compound; symmetry; theory; remark; result
PbLaBr5; P21/m; r2SCAN+rVV10; -; "hull distance 66 meV atom⁻¹; E_coh per atom 3.81 eV per atom; ρ 5.28 g/cm^3; formation energy E_f calculated with spin–orbit coupling (SOC) -1.658 eV per atom"
cubic Cl15 Ni1 Th6; No. 229; r2SCAN+rVV10; -; Fermi-level DOS including spin-orbit effects 0.22 per eV per atom
BaCaZn4; Immm; DFT-r2SCAN; -; "electric field gradient Vzz at Ba -6.81 ×10²¹ V/m²; electric field gradient asymmetry η at the barium nucleus 0.14; magnitude of the Ba quadrupole coupling constant 38.9 MHz; highest-frequency Ba NQR line 19.5 MHz; electric field gradient Vzz at Ca 0.82 ×10²¹ V/m²; electric field gradient asymmetry η at the calcium nucleus 0.97"
tetragonal Al1 Cr1 Mo1 O6; No. 102; r2SCAN+U; -; calculated minimum direct energy gap 1.36 eV
rhombohedral Nb3 Se8 V1; No. 166; r2SCAN+rVV10; metallic, and in good metals electrons carry most of the heat; "B/G 1.76; P-wave velocity VP 3.36 km/s; sound velocity vT (shear mode) 1.91 km/s; average sound velocity 2.12 km/s; Debye characteristic temperature 224 K; minimum phonon thermal conductivity 0.50 W/m·K"
tetragonal Al1 Mo2 V1; No. 131; DFT-r2SCAN; -; cell volume per atom 14.7 Å^3/atom
rhombohedral Ce3 Np1 O8; No. 166; DFT-r2SCAN; -; "electron effective mass for density of states calculations 18 m₀; effective DOS Nc (T = 300 K) 2e+21 cm⁻³; gap to the next-higher conduction band in the same spin channel 0.00 eV; spin splitting between the conduction band edges 0.02 eV; effective mass of holes 8.8 m₀; density-of-states mass md* for holes 9.3 m₀"
rhombohedral Cl6 La1 Y1; No. 148; r2SCAN+rVV10 shifted to the HSE06 gap; -; "direct optical absorption onset E_onset at 1 μm⁻¹ 6.17 eV; calculated energy difference ΔE (absorption onset minus band gap) 0.19 eV; direct optical absorption onset E_onset at 10 μm⁻¹ 6.26 eV; α_dir(589 nm) 0.00 per μm; ideal solar cell efficiency η (thickness L = 0.5 μm, direct absorption) 0.0 %"